Calculated properties

## Zn₂SrBaCl₈ [I4̄, #82]
PET-OMat-S (machine-learned potential) results
cell volume (24 atoms): 665.6 Å³

## PdFeV₆ [Pm3̄, #200]
DFT-PBEsol results
cell volume: 101.9 Å³
number of atoms in the cell: 8

## Rb6AlSb3 [P21/m]
r2SCAN+rVV10 results
cell volume: 793.8 Å³
number of atoms in the cell: 20

## SnCe₃K₃Se₈ [R3̄m, #166]
r2SCAN+rVV10 results
cell volume (hexagonal axes): 1439 Å³
number of formula units Z: 3
volume per atom: 31.97 Å³

## Zn₃PdZr₂ [Fmmm, #69]
DFT-r2SCAN results
cell volume (Z = 8): 800.6 Å³

## PdFeRa₂O₆ [P2/c, #13]
r2SCAN+U results
cell volume: 307.4 Å³
number of formula units Z: 2

## BeZn₃S₄ [R3m, #160]
r2SCANh results
cell volume (hexagonal axes): 439.2 Å³
number of atoms in the cell: 24

## Al₅AgS₈ [C2, #5]
r2SCAN+rVV10 results
cell volume (Z = 2): 590.8 Å³

## HfTiZr₂N₄ [P3m1, #156]
HISS results
cell volume: 88.93 Å³
number of formula units Z: 1

## YScMg6 [P4/mmm]
N12 results
cell volume: 185.5 Å³
number of atoms in the cell: 8
volume per atom: 23.19 Å³

## Rh₁₂Pt₂Co [I4/m, #87]
DFT-r2SCAN results
cell volume: 413.9 Å³
number of atoms in the cell: 30
volume per atom: 13.80 Å³

## Sr3Mg3CuHg2 [P-62m]
DFT-r2SCAN results
cell volume: 253.7 Å³
number of atoms in the cell: 9

## NaZn13-type Cu₁₃Ba
DFT-r2SCAN results
cell volume: 1562 Å³
number of atoms in the cell: 112
volume per atom: 13.95 Å³

## ScGaN2 [P4/mmm]
vdW-DF-cx results
cell volume: 42.74 Å³
number of formula units Z: 1

## Ac2HfN2O2 [I4/mmm]
DFT-r2SCAN results
cell volume (14 atoms): 230.6 Å³

## Sn₄AgMg₃Ba₂ [P4̄m2, #115]
DFT-r2SCAN results
cell volume (Z = 1): 286.1 Å³